First-principles data

Rb2MoBr5Cl (Fmm2, orthorhombic); r²SCAN+U+rVV10; electron effective mass me* along the a direction 0.90 m_e; conduction-band effective mass along c 0.94 m_e
Cs3MoF7 (P4/mbm, tetragonal); HSE06; maximum absolute local magnetic moment on Mo (atomic-sphere integration) 1.09 μB
Tm0.9Ti0.1O1.55/4H-SiC interface; dielectric-dependent PBE0 (remark: a learned potential made the glass; 4f levels left out); calculated gate dielectric bandgap 5.663 eV
CrAg5 (Cmmm, orthorhombic); r²SCAN; magnetization M 0.75 μB per atom